Calculated properties

Al0.51Hf0.26Si0.23OxNy glass (N/(N+O) = 0.3) by r2SCAN with HSE06's shift (remark: a learned potential made the glass) -> theoretical Eg (Tauc) 4.406 eV, refractive index at 633 nm 1.925
Si0.94Zr0.06OxNy glass (N/(N+O) = 0.28) by r2SCAN with HSE06's shift (remark: a learned potential made the glass) -> theoretical Eg (Tauc) 4.818 eV, refractive index at 633 nm 1.669
As18Ge9Te73 glass by r2SCAN with HSE06's shift (remark: a learned potential made the glass; this method failed a lab check: Tauc gap, between like materials) -> theoretical Eg (Tauc) 0.671 eV
amorphous Ge50Se50 by r2SCAN with HSE06's shift (remark: a learned potential made the glass; this method failed a lab check: Tauc gap, between like materials) -> theoretical Eg (Tauc) 0.841 eV